Computed values

With r²SCAN+U, we obtain for La2VO5 (space group P21/c) a volume of the unit cell (32 atoms) of 407.7 Å³. With SevenNet-l3i5 (machine-learned potential), we obtain for monoclinic Nb$_4$TaW (space group P2/m) a volume of the unit cell of 108.7 Å³ and a number of formula units Z of 1. With DFT (PBE), we obtain for C15 EuPt$_2$ a cell volume V of 473.3 Å³, a number of atoms in the cell of 24 and a volume per atom of 19.72 Å³. With PW91, we obtain for cubic Cr$_4$MnVO$_8$ (space group F$\bar{4}$3m) (remark: not the ground state) a cell volume V of 603.3 Å³ and a number of formula units Z of 4. Calculations on orthorhombic CoNiCu$_2$ (space group Pmm2) with DFT (PBE) yield a cell volume of 90.90 Å³ and a number of atoms in the cell of 8. With DFT-LDA, we obtain for orthorhombic SrCaAg$_4$Ge$_2$S$_8$ (space group P222) a unit cell volume of 328.4 Å³ and a number of formula units Z of 1. With PET-MAD-S 1.6 (machine-learned potential), we obtain for tetragonal Re$_3$MoO$_{12}$ (space group P4/mmm) a unit cell volume (16 atoms) of 211.9 Å³. With r2SCAN meta-GGA, we obtain for tetragonal CsAgH$_2$ (space group I$\bar{4}$2d) a conventional cell volume (Z = 4) of 312.8 Å³ and a volume per atom of 19.55 Å³. Calculations on orthorhombic Y$_2$Re$_4$SiGeC$_2$ (space group Amm2) with DFT (PBE) yield a cell volume V of 319.2 Å³ and a number of formula units Z of 2. With DFT (PBE), we obtain for NbCrCo2Sb2 (space group I-42d) a unit cell volume of 416.2 Å³, a number of atoms in the cell of 24 and a volume per atom of 17.34 Å³. Calculations on monoclinic Rb$_3$Ta$_2$AsS$_{11}$ (space group Cc) with DFT (PBE) yield a unit-cell volume (68 atoms) of 1951 Å³ and a volume per atom of 28.69 Å³. Calculations on B2 CoTi with DFT-LDA (remark: doubtful) yield a volume of the conventional unit cell (Z = 1) of 24.40 Å³ and a volume per atom of 12.20 Å³. Calculations on ErIr₄B₄ (space group P4₂/nmc) with DFT (PBE) yield a unit cell volume (Z = 2) of 216.2 Å³. Calculations on cubic Dy$_3$CoHg$_2$ (space group Fd$\bar{3}$m) with DFT (PBE) yield a conventional cell volume of 2260 Å³ and a number of formula units Z of 16. Calculations on hexagonal Pb$_5$(PO$_4$)$_3$Cl (space group P6$_3$/m) with r2SCAN meta-GGA yield a cell volume (Z = 2) of 638.4 Å³ and a volume per atom of 15.20 Å³. With SOGGA11, we obtain for rhombohedral Ga$_3$In$_4$As$_4$Sb$_3$ (space group R3m) a cell volume V (hexagonal axes, 42 atoms) of 1216 Å³. Calculations on GeZr3O8 (space group Amm2) with MACE-MPA-0 (machine-learned potential) yield a unit cell volume (Z = 2) of 276.0 Å³ and a volume per atom of 11.50 Å³. Calculations on beta-CrO(OH) (space group Pmn2$_1$) with r²SCAN+U yield a unit cell volume of 62.56 Å³ and a number of atoms in the cell of 8. Calculations on monoclinic KAuS$_2$ (space group C2/m) with r2SCAN meta-GGA yield a unit-cell volume of 222.9 Å³ and a number of atoms in the cell of 8. With r²SCAN+rVV10, we obtain for orthorhombic LiCrVTe$_3$ (space group Cmc2$_1$) a cell volume V (Z = 4) of 540.2 Å³. Calculations on orthorhombic Ti$_2$TaB$_4$Bi (space group Pmmn) with r²SCAN+rVV10 yield a unit cell volume of 198.9 Å³ and a number of atoms in the cell of 16. With MACE-MPA-0 (machine-learned potential), we obtain for NbMoN (space group P31m) a conventional cell volume (Z = 3) of 116.6 Å³. Calculations on orthorhombic LiSi$_2$Sb$_3$ (space group Imm2) with r²SCAN-L yield a unit cell volume (12 atoms) of 334.3 Å³ and a volume per atom of 27.86 Å³. With r²SCAN+rVV10, we obtain for cinnabar-type HgSe a unit cell volume of 156.7 Å³ and a number of formula units Z of 3. With DFT (PBE), we obtain for B2 AuMn (space group Pm$\bar{3}$m) (remark: not the ground state) a unit-cell volume of 33.28 Å³, a number of atoms in the cell of 2 and a volume per atom of 16.64 Å³. With MACE-MPA-0 (machine-learned potential), we obtain for B2 RuTi (space group Pm$\bar{3}$m) a unit cell volume (2 atoms) of 29.13 Å³ and a volume per atom of 14.56 Å³. With BLYP, we obtain for AlB2-type HfB$_2$ (space group P6/mmm) a conventional cell volume of 30.95 Å³, a number of formula units Z of 1 and a volume per atom of 10.32 Å³. With PET-OMat-S (machine-learned potential), we obtain for CrAu3 (space group I4/mmm) a unit-cell volume of 137.5 Å³ and a number of atoms in the cell of 8. With r2SCAN meta-GGA, we obtain for cubic CsPdHg$_3$ (space group Pm$\bar{3}$m) a volume of the conventional unit cell of 156.2 Å³ and a number of formula units Z of 1. Calculations on orthorhombic Ta$_5$Nb$_3$Au$_2$ (space group Amm2) with HSE06 hybrid DFT yield a volume of the unit cell of 355.4 Å³ and a number of formula units Z of 2. With r2SCAN meta-GGA, we obtain for orthorhombic Mg$_3$GeS$_2$Se$_2$ (space group Cmmm) a unit cell volume of 314.9 Å³ and a number of atoms in the cell of 16. With DFT (PBEsol), we obtain for monoclinic V$_3$IrPt$_2$ (space group C2/m) a volume of the conventional unit cell (12 atoms) of 163.8 Å³.